Zn3Mg3Se5Te in P3m1 was studied in PET-OMAD-S (machine-learned potential), where its frequency of the lowest Γ-point optical mode (negative values denote imaginary frequencies) equals 24.72 cm-1.

Within r2SCAN meta-GGA, NiPdAl in P4/nmm is found to have a width of the photon-energy range with hyperbolic dispersion of 0.00 eV and an average interband ε₂ between 800 and 2500 nm of 24.

Within r2SCAN meta-GGA, LaPt3Au9 in C2/m is found to have a g(EF) of 0.26 per eV per atom.

Rb3MnF7 in P4/mbm was studied in r2SCAN+U (remark: without LO-TO splitting), where its ω_max(Γ) equals 656 cm-1.

Cu3Ni in Fm-3m was studied in EAM (force field), where its V/N equals 12 A^3/atom.

zinc thiogallate in P-42m was studied in DFT (PBEsol), where its ρ equals 3.90 g/cm^3 and its energy relative to competing phases equals 7 meV per atom. In the lab, ZnGa2S4 (defect chalcopyrite, I-4) shows a density of 3.8 g/cm³ (structure assignment uncertain).

Within r2SCAN+rVV10, CsLiReCl6 in P312 is found to have a theoretical energy band gap of 2.0 eV.

Within r2SCAN+D3(BJ), Zr2VS4Se2 in P3m1 (at 6 GPa) is found to have a magnetic moment per atom of 0.1 Bohr magnetons per atom.

Within r2SCAN+rVV10 with HSE06 band edges, a TbZn(110)/La2SiO5(100) stack (remark: this method failed a lab check: a barrier's change between two metals on one substrate; 4f levels left out) is found to have a hole injection barrier of 5.20 eV.

Bi2ZnZrO6 in R3 was studied in r2SCAN meta-GGA, where its me* (∥ ab) equals 0.75 mₑ and its electron effective mass along c equals 0.58 mₑ.

Within r2SCAN meta-GGA, AgBiSCl2 in Cmcm is found to have a bulk elastic modulus of 43 GPa.

Within HSE06 hybrid DFT, Pu2AsO2 in P-3m1 is found to have a theoretical energy band gap of 0.0 eV.

AgMnInTe3 in Cm was studied in r2SCAN+rVV10, where its electron DOS effective mass equals 0.24 mₑ, its effective density of states in the conduction band at 300 K equals 3e+18 cm⁻³, its energy of the next same-spin conduction band above the lowest conduction band equals 0.40 eV, its effective mass of holes equals 0.69 mₑ, its hole DOS effective mass equals 2.1 mₑ and its Nv at 300 K equals 7.6e+19 cm⁻³.

Within r2SCAN meta-GGA, Sc3MnPd2 in Pmmm is found to have a Sc 3d PDOS per atom integrated over occupied states of 1.8, a normalized first moment of the occupied Sc 3d projected density of states about EF of -2.03 eV, a Mn 3d PDOS per atom integrated over occupied states of 5.6, a normalized first moment of the occupied Mn 3d projected density of states about EF of -2.74 eV, a Pd 4d PDOS per atom integrated over occupied states of 9.3 and a normalized first moment of the occupied Pd 4d projected density of states about EF of -3.71 eV.

Within r2SCAN+D3(BJ)-ATM, Cs2BaMg2S4 in C2/m is found to have an εs of 8.

The (100) face of CdHg2ZnS4 in I-42m (film thickness 14.3 Å) was studied in HSE06 hybrid DFT, where its theoretical energy band gap equals 1.6 eV.